Calculated properties

Heusler TiNi₂In; GAM; cell volume: 233.3 Å³; number of formula units Z: 4; volume per atom: 14.58 Å³
PdSb₂O₄ in P4/ncc; r²SCAN; unit cell volume (Z = 4): 437.9 Å³; volume per atom: 15.64 Å³
C₁₃H₁₈ClNO in P1̄; r2SCAN+rVV10; volume of the conventional unit cell: 591.6 Å³; number of atoms in the cell: 68; volume per atom: 8.700 Å³
CuGaBr₄ in I4̄; PET-MAD-S 1.6 (machine-learned potential); unit cell volume: 357.3 Å³; number of atoms in the cell: 12
Y₂PaRu₂ in Fdd2; r²SCAN; unit cell volume (Z = 8): 916.8 Å³
CaPbSn₂O₆ in Fm3̄m; SevenNet-l3i5 (machine-learned potential); conventional cell volume (Z = 4): 549.9 Å³
NbW3Ge2Si6 in Cm; PET-MAD-S 1.6 (machine-learned potential); unit-cell volume (Z = 2): 336.8 Å³
Ag₂HgSnTe₄ in I4̄2m; N12; unit cell volume: 536.4 Å³; number of atoms in the cell: 16
Ti₂SnO₆ in P3̄1m; WC; cell volume (Z = 1): 98.01 Å³; volume per atom: 10.89 Å³
Zn₆Te₅S in I222; Stillinger-Weber (force field) (remark: doubtful: it relaxed to a cell whose proportions differ from the given one's by over 8%); conventional cell volume (24 atoms): 620.7 Å³; volume per atom: 25.86 Å³
Zn4Se2STe in Pmm2; PET-MAD-S 1.6 (machine-learned potential); volume of the unit cell: 185.8 Å³; number of formula units Z: 1; volume per atom: 23.23 Å³
Ca₃Cu₂Si₄ in C2/m; r²SCAN; unit cell volume: 363.4 Å³; number of atoms in the cell: 18
mixed-valence perovskite CsAuBr₃; SCAN; cell volume: 689.0 Å³; number of formula units Z: 4
MnSiB in Pmn2₁; GGA-PBE; unit cell volume: 62.88 Å³; number of atoms in the cell: 6; volume per atom: 10.48 Å³
BaIr₂B₂ in I4/mmm; r²SCAN; volume of the unit cell: 178.1 Å³; number of atoms in the cell: 10
Hf₃C₂N in P3̄m1; r²SCAN; volume of the conventional unit cell: 73.33 Å³; number of formula units Z: 1
Sn₂Hf₂S₇Se in P3m1; PBE+D3(BJ); unit cell volume: 269.4 Å³; number of formula units Z: 1
LiAlS₂ in P3̄m1; r²SCAN; unit-cell volume (Z = 1): 63.16 Å³
CoNiBe₂ in Fm3̄m; r²SCAN; unit cell volume (Z = 4): 136.5 Å³
SCl₄ in P2/c; r2SCAN+rVV10; unit cell volume (Z = 2): 252.6 Å³
SnSiGe₂ in Pmn2₁; GGA-PBEsol; cell volume: 198.6 Å³; number of atoms in the cell: 8
Ca2MgAg3 in P-3m1; r²SCAN; cell volume V (Z = 2): 273.8 Å³
Mg₃ZnO₄ in Pm3̄m; r²SCAN; cell volume V: 75.06 Å³; number of formula units Z: 1
Nb₂Pt₂Se₅Te₃ in P3m1; rVV10; volume of the conventional unit cell (12 atoms): 296.2 Å³; volume per atom: 24.68 Å³